r2SCAN+U run on Rh₃GaFeCu₃O₉ in P3m1 finished: stabilization energy of the most stable spin configuration found, collinear or not, relative to the trial's own configuration = 22.7 meV per magnetic atom, energy lowering due to spin noncollinearity with the structure frozen = 27.7 meV per magnetic atom, angle between the nearest non-collinear spins = 120 deg, energy gain of noncollinear order over the lowest collinear state = 22.7 meV per magnetic atom, stabilisation energy of non-coplanar magnetic order with respect to the lowest-energy planar or collinear order = 0.0 meV per magnetic atom, magnetisation μ₀M with spins free to rotate = 0.00 T